| formula | space group | system | theory | remark | result |
|---|---|---|---|---|---|
| amorphous Ta₀.₇Al₀.₃O₁.₈₉N₀.₂₁–4H-SiC interface | - | - | r2SCAN meta-GGA | a learned potential made the glass | density of the insulating layer 6.134 g/cc; ion-clamped dielectric constant of the insulator 3.740 |
| C₂₄H₁₂F₈I₂N₆O₂ | P1̄, #2 | - | HSE06 hybrid DFT | - | calculated bandgap energy 2.7 eV |
| Fe₂NiIrGe₈ | Immm, #71 | - | GGA-PBEsol | - | DOS near E_F (about ±0.4 eV) 0.381 states/eV per atom; near-E_F spin polarization 18.16 %; largest on-site spin moment 0.715 μB |
| Sn₂Ge₄Te₇ | R3̄m, #166 | - | HSE06 hybrid DFT | - | calculated bandgap energy 0.0 eV |
| Be₄Te₃Se | P4̄m2, #115 | - | r2SCAN meta-GGA | - | optical permittivity ε_opt 6.60; ionic dielectric constant 1.59; refractive index 2.57; optical birefringence 0.001; reflectance R (hν < E_g) 0.193; α_el 26.4 Å³ per formula unit |
| rutile TiO₂ | P4₂/mnm, #136 | Rh incorporated on the Ti sublattice (Rh_Ti) | HSE06 hybrid DFT | - | PL band width W(300 K) for electron capture by the 0 state 0.60 eV |
| Pt₂RhCo₄Ni | P4/mmm, #123 | - | HSE06 hybrid DFT | - | calculated bandgap energy 0.0 eV |
| HoMo3B7 | Pnma | - | r2SCAN meta-GGA | - | Re ε_r at 633 nm wavelength 5.7; imaginary permittivity ε″ at 633 nm 22 |
| LiTlO2 | I41/amd | - | r2SCAN meta-GGA | - | shear modulus G 39.0 GPa; modulus of elasticity 102 GPa; Poisson coefficient 0.30; ρ_calc 8.46 g/cc; bulk modulus B 83.4 GPa; universal anisotropy index A^U 1.2 |
| ZrRuPt₂ | P4/mmm, #123 | - | r2SCAN meta-GGA | - | absorptive part ε_2 of the interband dielectric function averaged from 800 to 2500 nm 36 |
| BaNiSi₃ | I4mm, #107 | - | r2SCAN meta-GGA | - | reflectance (λ = 450 nm) 51 %; reflectance (λ = 550 nm) 48 %; reflectance (λ = 633 nm) 47 %; reflectance (λ = 650 nm) 47 % |
| C₄H₆CuO₆ | P2₁/c, #14 | - | r²SCAN+rVV10 shifted to the HSE06 gap | - | n(0) 1.60; optical permittivity ε_opt 2.56; refractive index at a wavelength of 589 nm 1.62; Δn(λ → ∞) 0.211; birefringence (λ = 589 nm) 0.224; ν_d 53 |